First-principles data

Ti3InS6 (P-3m1, trigonal) | r2SCAN+rVV10 | wavelength (dip in reflectance) 400 nm | reflectance (dip in reflectance) 27 %
GaZn2La (P63/mmc, hexagonal) | DFT (r2SCAN) | wavelength (dip in reflectance) 420 nm | reflectance (dip in reflectance) 54 %
PtPdMg2 (Fm-3m, cubic) | DFT (r2SCAN) | wavelength (dip in reflectance) 430 nm | reflectance (dip in reflectance) 51 %
LaCuGa2Al4 (P4/mmm) | DFT (r2SCAN) | wavelength (dip in reflectance) 570 nm | reflectance (dip in reflectance) 52 %
Cu2BaLi2P2 (R-3m, rhombohedral) | DFT (r2SCAN) | wavelength (dip in reflectance) 460 nm | reflectance (dip in reflectance) 30 %
LaNiIrGe2 (I-4m2) | DFT (r2SCAN) | wavelength (dip in reflectance) 720 nm | reflectance (dip in reflectance) 42 %
TlSr2CaCu2O7 (P4/mmm) | DFT (r2SCAN) | wavelength (dip in reflectance) 610 nm | reflectance (dip in reflectance) 13 %
Ga6CuCa (P4/mmm, tetragonal) | DFT (r2SCAN) | wavelength (dip in reflectance) 720 nm | reflectance (dip in reflectance) 58 %
CuPtRuHf (Pmmm, orthorhombic) | DFT (r2SCAN) | wavelength (dip in reflectance) 740 nm | reflectance (dip in reflectance) 51 %
NdPdSb2 (P4/nmm) | DFT (r2SCAN) | wavelength (dip in reflectance) 530 nm | reflectance (dip in reflectance) 41 %
InMg2N (P63/mmc, hexagonal) | DFT (r2SCAN) | wavelength (dip in reflectance) 420 nm | reflectance (dip in reflectance) 54 %
Al18Mo2Mg3 (Fd-3m, cubic) | DFT (r2SCAN) | wavelength (dip in reflectance) 520 nm | reflectance (dip in reflectance) 65 %